Calculated properties

With DFT-r2SCAN, we obtain for the 193Ir Mössbauer spectrum of Ir6GaAl5 (space group Cmmm) an average isomer shift relative to Ir metal of -0.67 mm/s.
Calculations on the 193Ir Mössbauer spectrum of Mg2Ir5GaSi2 (space group P4/mbm) with DFT-r2SCAN yield an average isomer shift relative to Ir metal of -0.52 mm/s.
With DFT-r2SCAN, we obtain for the 193Ir Mössbauer spectrum of ScIrZn (space group P-62m) an average isomer shift relative to Ir metal of 1.03 mm/s.
Calculations on the 193Ir Mössbauer spectrum of Sr2RhIr3Si4 (space group P-4m2) with DFT-r2SCAN yield an average isomer shift relative to Ir metal of 0.97 mm/s.
With DFT-r2SCAN, we obtain for the 193Ir Mössbauer spectrum of LaIr2GeP (space group P4/nmm) an average isomer shift relative to Ir metal of -0.18 mm/s.
With DFT-r2SCAN, we obtain for the 193Ir Mössbauer spectrum of La2MgIr3As4 (space group P-4m2) an average isomer shift relative to Ir metal of -0.31 mm/s.
Calculations on the 193Ir Mössbauer spectrum of Sr2NiIr3As4 (space group P-4m2) with DFT-r2SCAN yield an average isomer shift relative to Ir metal of -0.04 mm/s.
Calculations on the 193Ir Mössbauer spectrum of TaNb12Ir3 (space group Pmmm) with DFT-r2SCAN yield an average isomer shift relative to Ir metal of 1.61 mm/s.